Simulation summary

Compound, Space group, Functional, G [GPa], Elastic modulus (E) [GPa], ν, ρ [g/cm³], Bulk modulus [GPa], Universal anisotropy
Zn3Al13, "Amm2, #38", r2SCAN, 40.3, 105, 0.31, 3.61, 90.5, 0.08